The (100) surface of SrCuNiP2 in I-4m2 (6.0 Å film) was studied in DFT-r2SCAN, where its surface energy equals 1.12 J/m².
the orthorhombic Cu2ZnGeTe2S2 (230) surface in Pmn2_1 was studied in DFT-r2SCAN (remark: perhaps lowered by a distortion), where its surface energy equals 0.28 J/m².
Within DFT-r2SCAN, the orthorhombic V2FeGe (113) surface in Ama2 is found to have a surface energy of 2.19 J/m².
Within DFT-r2SCAN, the tetragonal BaPd5Sb4 (310) surface in P4/n is found to have a surface energy of 0.53 J/m².
Within DFT-r2SCAN, the trigonal CuIr2O6 (10-10) surface in P321 is found to have a surface energy of 1.45 J/m².
Within r2SCAN+rVV10, the hexagonal CaTe (10-11) surface in P6_3/mmc is found to have a surface energy of 0.73 J/m².
The (100) surface of Pb5Se2Te3 in Immm (8.9 Å film) was studied in DFT-HSE06 (remark: doubtful: the cells may differ in a second way, such as a distortion that only some of them made, so their differences needn't come from the stated change), where its surface energy equals 0.23 J/m².
the rhombohedral Zr2CI2 (0001) surface in R-3m was studied in r2SCAN+rVV10, where its surface energy equals 0.16 J/m².
the monoclinic SrFeAlTiN2 (110) surface in P2_1/m was studied in DFT-PBEsol, where its surface energy equals 1.44 J/m².
the cubic perovskite KCaCl3 (310) surface was studied in r2SCAN+rVV10 (remark: perhaps lowered by a distortion), where its surface energy equals 0.33 J/m².
Within DFT-PBEsol, the tetragonal Sc5Ir4Ga (110) surface in P4/mmm (9.1 Å film) is found to have a surface energy of 1.74 J/m².
Within DFT-r2SCAN, the tetragonal KInSe2 (110) surface in I-42d is found to have a surface energy of 0.35 J/m².
Within DFT-r2SCAN, the tetragonal Rh4PdAl5 (110) surface in P4/mmm (8.3 Å film) is found to have a surface energy of 1.92 J/m².
the orthorhombic V3B4 (112) surface in Immm was studied in DFT-r2SCAN, where its surface energy equals 3.05 J/m².
the trigonal U2N2Se (10-10) surface in P-3m1 (terminated by a half layer of UN over a half layer of UN and Se) was studied in DFT-r2SCAN, where its surface energy equals 1.19 J/m².
the cubic SrHgSn (110) surface in F-43m was studied in r2SCAN+rVV10, where its surface energy equals 0.76 J/m².
Within DFT-r2SCAN, the o-Mo9Se11 (001) surface (terminated by 3 Se over 3 Mo) is found to have a surface energy of 0.37 J/m².
the tetragonal Ti2WB2 (201) surface in P4/mbm was studied in DFT-r2SCAN, where its surface energy equals 3.06 J/m².
Within DFT-r2SCAN, the orthorhombic LaCoGe2 (001) surface in Cmcm is found to have a surface energy of 1.09 J/m².
the tetragonal Fe2NiCu (001) surface in P4/mmm was studied in DFT-r2SCAN, where its surface energy equals 2.34 J/m².
The (0001) surface of LuCuZn2Te4 in R3m was studied in r2SCAN+rVV10 (remark: may be polar), where its surface energy equals 0.59 J/m².
Within DFT-r2SCAN, the tetragonal CaNi2P2 (101) surface in I4/mmm (terminated by P over Ni) is found to have a surface energy of 1.23 J/m².
Within DFT-r2SCAN, the (100) surface of In3Se2S2 in C2/m is found to have a surface energy of 0.16 J/m².
Within DFT-PBEsol, the tetragonal Cs2NiBr5 (100) surface in I4mm (7.5 Å film) is found to have a surface energy of 0.12 J/m².
Within DFT-r2SCAN, the NiAs-type FeSb (10-10) surface (terminated by Sb over 2 Fe) is found to have a surface energy of 0.93 J/m².
the hexagonal Tm3NiRhIn4 (10-10) surface in P-6 (no spin) was studied in r2SCAN+rVV10, where its surface energy equals 1.46 J/m².
the trigonal SrPt6B4 (10-10) surface in P-3m1 was studied in DFT-r2SCAN, where its surface energy equals 1.09 J/m².
the monoclinic Ta5Co (100) surface in C2/m (14.4 Å film) was studied in DFT-r2SCAN (remark: doubtful: it includes the strain energy of another functional's geometry), where its surface energy equals 3.07 J/m².
the hexagonal Sr3Pd2P3 (30-32) surface in P-62m was studied in DFT-r2SCAN, where its surface energy equals 0.85 J/m².
Within vdW-DF3-opt1, the (101) surface of La2PdGa10 in I4/mmm (12.9 Å film) (remark: doubtful: it includes the strain energy of another functional's geometry) is found to have a surface energy of 0.99 J/m².
The (001) surface of ZnGeAsP in I212121 was studied in DFT-r2SCAN, where its surface energy equals 0.83 J/m².
Within DFT-PBEsol, the tetragonal BaZnAl3 (100) surface in I-4m2 (8.9 Å film) is found to have a surface energy of 0.93 J/m².